Rb6Si8O19 (C2) / DFT-r2SCAN / unit cell volume 1354 Å³ / number of formula units Z 2
BaGaGeH (P3m1) / DFT-r2SCAN / unit cell volume 85.83 Å³ / number of formula units Z 1 / volume per atom 21.46 Å³
Ge3Si (P3m1) / LAK / unit cell volume 92.60 Å³ / number of formula units Z 1
Cs2CaCl4 (I4/mmm) / r2SCAN+rVV10 / unit cell volume 486.9 Å³ / number of atoms in the cell 14 / volume per atom 34.78 Å³
S3Se3TiZr2 (Cm) / r2SCAN+D3(BJ) / unit cell volume (Z = 2) 415.7 Å³
Pb3GeSi14C2 (Pm) / DFT-r2SCAN / unit cell volume 414.3 Å³ / number of formula units Z 1 / volume per atom 20.72 Å³
AlGaIrPtZr2 (Amm2) / PET-OMAD-S (machine-learned potential) / unit cell volume (12 atoms) 200.4 Å³
niobium metal (Nb) / rev-vdW-DF2 / unit cell volume (2 atoms) 35.73 Å³ / volume per atom 17.87 Å³
Br3ClCu4 (Pm-3m) / GFN1-xTB (tight binding) / unit cell volume 152.7 Å³ / number of atoms in the cell 8
CdMnSe2 (Pmm2) / DFT-PBEsol (remark: not the ground state) / unit cell volume 314.9 Å³ / number of atoms in the cell 12
KGaBr4 (R3c) / r2SCAN+rVV10 / unit cell volume (hexagonal axes, 108 atoms) 3575 Å³
Cd2STe (P4/mmm) / PET-OMat-S (machine-learned potential) / unit cell volume (4 atoms) 100.5 Å³
F3LiO2V2 (Cc) / PBE+U / unit cell volume 366.4 Å³ / number of formula units Z 4
BiCrO4 (I41/amd) / DFT-r2SCAN / unit cell volume (Z = 4) 338.9 Å³ / volume per atom 14.12 Å³
Mg3Sc2Si3 (P6_3/mcm) / DFT-r2SCAN / unit cell volume 316.0 Å³ / number of atoms in the cell 16
niobium iron antimonide half-Heusler / PBE+U / unit cell volume 209.2 Å³ / number of formula units Z 4 / volume per atom 17.43 Å³
TaRu2CrN4 (R3m) / BEEF-vdW / unit cell volume (hexagonal axes, Z = 3) 246.8 Å³ / volume per atom 10.28 Å³
F4PdSr (I4/mcm) / DFT-r2SCAN / unit cell volume 362.6 Å³ / number of formula units Z 4
C2Cl5N (Cc) / r2SCAN+D4 / unit cell volume (32 atoms) 811.2 Å³
kesterite Ag2Se4SiZn / DFT-PBE / unit cell volume 398.0 Å³ / number of formula units Z 2
PRhSe (P2_13) / GAM / unit cell volume 204.1 Å³ / number of atoms in the cell 12
Ge4Nb3TiZr4 (I-42m) / DFT (LDA) / unit cell volume (24 atoms) 421.6 Å³
SnS2 (Fd-3m) / DFT-r2SCAN / unit cell volume 1135 Å³ / number of atoms in the cell 48
layered perovskite distrontium ruthenate / DFT-r2SCAN / unit cell volume (Z = 2) 189.8 Å³ / volume per atom 13.56 Å³
Ga2La6Pt (P-62m) / DFT-r2SCAN / unit cell volume (9 atoms) 266.5 Å³ / volume per atom 29.61 Å³
GeNi3P2Sr3 (Cmc2_1) / DFT-r2SCAN / unit cell volume (72 atoms) 1529 Å³
magnesium orthotellurate (Mg3TeO6) (R-3) / r2SCAN+rVV10 / unit cell volume (hexagonal axes) 655.8 Å³ / number of formula units Z 6 / volume per atom 10.93 Å³
Cs2BiClF4 (P4/mmm) / DFT-r2SCAN / unit cell volume (Z = 1) 181.2 Å³
CsCuTeS3 (P213) / r2SCAN+rVV10 / unit cell volume (24 atoms) 747.4 Å³
Ca3GeSiSr (Pm) / MACE-MPA-0+D3(BJ) (machine-learned potential) / unit cell volume 332.1 Å³ / number of formula units Z 2 / volume per atom 27.67 Å³
HfMn2Ni9 (P4/mmm) / DFT-r2SCAN / unit cell volume (12 atoms) 140.4 Å³
Al2TiW (Pmmm) / EAM (force field) / unit cell volume 69.65 Å³ / number of formula units Z 1 / volume per atom 17.41 Å³